Calculated properties

According to DFT-HSE06, Zn3Au5 (P4/mmm) has a unit cell volume (8 atoms) of 130.4 Å³.

According to DFT-r2SCAN, ZnIr2Ni (Cm) has a conventional cell volume (8 atoms) of 105.4 Å³ and a volume per atom of 13.17 Å³.

According to DFT-HSE06, CaPdPO6 (P312) has a volume of the unit cell (Z = 1) of 102.2 Å³.

At the DFT-r2SCAN level, Ir3FeY2 (R-3m) shows a cell volume V (hexagonal axes, 18 atoms) of 315.0 Å³.

At the PET-OMAD-S (machine-learned potential) level, AuZnIn2 (P63/mmc) shows a conventional cell volume of 173.1 Å³, a number of atoms in the cell of 8 and a volume per atom of 21.64 Å³.

At the DFT-r2SCAN level, GaAuYLi (F-43m) shows a volume of the unit cell of 313.5 Å³ and a number of atoms in the cell of 16.

According to DFT-r2SCAN, MoHfC (P3m1) has a cell volume V of 42.25 Å³ and a number of formula units Z of 1.

At the DFT-r2SCAN level, cubic perovskite potassium niobate shows a cell volume V of 63.84 Å³ and a number of formula units Z of 1.